{"formula": "NbTiCN", "sg": "No. 160", "xc": "r²SCAN", "lowest zone-center optical phonon frequency (negative if imaginary) [cm⁻¹]": 173.2}
{"formula": "PbTc(PO4)2", "sg": "No. 12", "xc": "r²SCAN", "net magnetization [μ_B/atom]": 0.00}
{"formula": "amorphous C47Si46H7 at 2.672 g/cm³", "xc": "r²SCAN+rVV10", "remark": "a learned potential made the glass", "minimum thermal conductivity at 300 K (Cahill-Pohl model) [W/m-K]": 1.6, "Cahill-Pohl minimum thermal conductivity at high temperature [W/m-K]": 2.5, "longitudinal sound velocity [km s⁻¹]": 10.1, "shear wave speed [km s⁻¹]": 6.39}
{"formula": "BaAm(PO4)2", "sg": "No. 15", "xc": "r²SCAN", "electron occupation of the 3p subshell per phosphorus atom": 1.0, "P 3p-band center vs. VBM (occupied states) [eV]": -5.20, "electron occupation of the 2p subshell per oxygen atom": 5.0, "O 2p-band center vs. VBM (occupied states) [eV]": -2.86}